Simulation summary

| formula | space group | functional | remark | result |
|---|---|---|---|---|
| Ag4Au5 | #139 | PET-MAD-S 1.6 (machine-learned potential) | - | conventional cell volume 317.1 Å³; number of formula units Z 2; volume per atom 17.62 Å³ |
| lithium scandate (LiScO2) | #166 | r²SCAN | - | volume of the unit cell (hexagonal axes, Z = 3) 121.4 Å³ |
| AlO4W | #12 | PBEsol | - | unit-cell volume 238.7 Å³; number of formula units Z 4 |
| Cu2PtSi | #129 | r²SCAN | - | unit cell volume 101.8 Å³; number of formula units Z 2; volume per atom 12.72 Å³ |
| N3Ti2Zr | #187 | HSE06 | - | unit-cell volume 122.1 Å³; number of formula units Z 2; volume per atom 10.17 Å³ |
| CdHgPBr | Pmm2 | SevenNet-l3i5 (machine-learned potential) | doubtful: it relaxed to a cell whose proportions differ from the given one's by over 8% | unit cell volume 125.8 Å³; number of atoms in the cell 4 |
| AsBe2P3Sn2 | #5 | PBEsol | - | unit cell volume (16 atoms) 321.3 Å³ |
| AlBe8Fe3 | #122 | r²SCAN | - | unit cell volume (Z = 4) 424.3 Å³; volume per atom 8.840 Å³ |
| AsAu2Ba2P | #38 | PET-OMat-S (machine-learned potential) | - | unit cell volume 328.8 Å³; number of atoms in the cell 12 |
| palmierite-type Ba3O8P2 | - | MACE-MPA-0 (machine-learned potential) | - | volume of the conventional unit cell (hexagonal axes, Z = 3) 593.9 Å³ |
| NbP2Ta | #187 | PBEsol | - | conventional cell volume 62.12 Å³; number of formula units Z 1 |
| dimolybdenum nitride (Mo2N) | #141 | PBEsol | - | unit cell volume (Z = 4) 141.2 Å³ |
| Al6Fe2TiZr3 | #160 | PBEsol | - | cell volume V (hexagonal axes) 575.2 Å³; number of formula units Z 3; volume per atom 15.98 Å³ |
| NZnZr6 | #2 | r²SCAN | - | unit cell volume 157.9 Å³; number of formula units Z 1 |
| AgY | #221 | r²SCAN | - | volume of the conventional unit cell (2 atoms) 47.64 Å³ |
| BaCaGe | #62 | WC | - | unit cell volume 389.3 Å³; number of formula units Z 4 |
| AlPt2 | #51 | MEAM (force field) | - | volume of the conventional unit cell 346.5 Å³; number of formula units Z 8 |
| Li2MgS2Se2Sn | #7 | PBEsol | - | volume of the unit cell (Z = 2) 381.0 Å³ |
| zirconium oxide (ZrO2) | #137 | r²SCAN | - | volume of the unit cell (6 atoms) 67.86 Å³ |
| Ag | Fm-3m | PBEsol | - | unit-cell volume (4 atoms) 66.48 Å³ |
| BaCsIO6Sr | #146 | PBEsol | - | unit cell volume (hexagonal axes) 554.6 Å³; number of formula units Z 3 |
| NiCoSnS4 | Imma | r2SCAN+rVV10 | - | unit cell volume 513.8 Å³; number of formula units Z 4; volume per atom 18.35 Å³ |
| AlAs2Ga5Sb4 | #8 | LDA | - | volume of the conventional unit cell 628.2 Å³; number of atoms in the cell 24 |
| PoZr | #194 | rev-vdW-DF2 | - | volume of the unit cell 107.0 Å³; number of atoms in the cell 4 |
| Be4C3Mo | #194 | r²SCAN | - | unit cell volume (16 atoms) 120.8 Å³; volume per atom 7.550 Å³ |
| Ag8CuSn2 | #12 | PET-OMat-S (machine-learned potential) | - | volume of the conventional unit cell 404.7 Å³; number of atoms in the cell 22 |
| S4TiZr | #74 | HSE06 | - | cell volume 520.2 Å³; number of atoms in the cell 24; volume per atom 21.67 Å³ |
| AlCdGaS4 | #82 | MACE-MPA-0 (machine-learned potential) | - | cell volume V (14 atoms) 326.8 Å³; volume per atom 23.34 Å³ |
| BO4SrY | #38 | r²SCAN | - | unit cell volume (Z = 12) 1142 Å³ |
| Hg4SSe2Te | #121 | r2SCAN+rVV10 | - | unit cell volume 470.9 Å³; number of formula units Z 2 |
| Ag3NiNbO5 | P-1 | r2SCAN+U | - | conventional cell volume (Z = 4) 546.0 Å³ |
| zirconium(IV) nitride (Zr3N4) | #63 | r²SCAN | - | unit cell volume (28 atoms) 343.3 Å³; volume per atom 12.26 Å³ |